Calculated properties

According to HSE06 + SOC, hole transport in Ba2CuO2Cl (space group R-3m) (remark: The holes are so heavy that they may hop rather than move in bands, which the calculation assumes) has a Seebeck coefficient at 300 K (doping 1e+18 per cm³) of 826 μV/K, a Seebeck coefficient at 300 K (doping 1e+19 per cm³) of 628 μV/K, a Seebeck coefficient at 300 K (doping 1e+20 per cm³) of 429 μV/K and a Seebeck coefficient at 300 K (doping 1e+21 per cm³) of 229 μV/K.

At the DFT (r2SCAN) level, ZrO2 with an Ir3Si overlayer (remark: a learned potential made the glass) shows a work function of the parted electrode of 4.968 eV and a unrelaxed work of separation of 1.953 J/m².

According to r2SCAN shifted to the HSE06 gap, SrAgInF6 (space group P42nm) has an onset of direct absorption at 1 per μm of 4.85 eV, a calculated onset above band gap of 0.73 eV, an onset of direct absorption at 10 per μm of 7.65 eV, a direct absorption at 589 nm of 0.00 per μm and an efficiency of an ideal solar cell 0.5 μm thick by direct absorption of 0.0 %.

At the r2SCAN+rVV10 level, Fm-3m TiC (100) deposited on F-43m ScAuSn (100) (remark: this method failed a lab check: work of separation) shows a work of separation of 1.46 J/m².

According to DFT (r2SCAN), the (V_S–V_Zn) defect complex in zinc-blende ZnS (space group F-43m) has a metastable transition level above valence band (+1/0) of 0.01 eV, a metastable transition level above valence band (0/-1) of 2.35 eV and a metastable transition level above valence band (-1/-2) of 1.34 eV.

According to r2SCAN+rVV10, Fm-3m Co (111) deposited on P4/nmm SrHBr (001) has a shortest distance across of 2.53 Å and an interface dipole of 1.19 eV.

At the r2SCAN+rVV10 level, B1 barium selenide shows a highest phonon frequency of 175 cm-1, a highest longitudinal phonon frequency at gamma of 175 cm-1, a mean phonon frequency of 98 cm-1, a Debye temperature of the mean phonon frequency of 189 K, a widest phonon gap of 0 cm-1 and a zero point energy of 18.3 meV/atom. When BaSe (Fm-3m) is measured, the zone-centre LO phonon is 156 cm⁻¹.

At the DFT (PBEsol) level, MgCdS2 (space group P4/mmm) shows a lowest optical phonon at the zone centre (negative if imaginary) of 76.85 cm⁻¹.

According to DFT (r2SCAN), GeNb2O6 (space group R3) has a mean electron mass of 5.00 electron masses.

According to DFT (r2SCAN), InCrFBrCl (space group Pmm2) (superlattice period 2 + 2) has a mean distance from Cl to its 2 nearest neighbours of 2.608 Å.

According to r2SCAN+rVV10, BiInO4 (space group P2/c) has a net moment of 0.00 μB per atom.

According to r2SCAN+rVV10 shifted to the HSE06 gap, RbPbTbCl6 (space group P-31c) has a refractive index at long wavelengths of 1.75, an electronic permittivity of 3.05, a refractive index at 589 nm of 1.78, a birefringence at long wavelengths of 0.045, a birefringence at 589 nm of 0.051 and a Abbe number of 29.

At the DFT (r2SCAN) level, WCuSi2 (space group C2/m) shows a density of 9.75 g/cm³, an energy above competing phases of 20 meV/atom, a cohesive energy of 5.51 eV/atom and a states at Fermi level of 0.15 per eV per atom.

At the DFT (r2SCAN) level, Y3MgCo2 (space group P4/mmm) shows an electrons per atom (filled shells, Y 4d) of 2.4, a band centre from the Fermi level (filled shells, Y 4d) of -1.56 eV, an electrons per atom (filled shells, Co 3d) of 7.8 and a band centre from the Fermi level (filled shells, Co 3d) of -1.79 eV.

At the HSE06 + SOC level, conduction electrons in Y3Mg2Sb3O14 (space group R-3m) shows a Seebeck coefficient at 600 K (doping 1e+18 per cm³) of -467 μV/K, a Seebeck coefficient at 600 K (doping 1e+19 per cm³) of -272 μV/K and a Seebeck coefficient at 600 K (doping 1e+20 per cm³) of -106 μV/K.

According to DFT (r2SCAN), Fe3Co4Ge2 (space group P-3m1) has a largest atomic moment of 3.06 μB, a magnetisation of 1.62 T, a size of the spin polarisation at Fermi level of 41 % and a lead of parallel spins over the best other order of 103 meV per magnetic atom.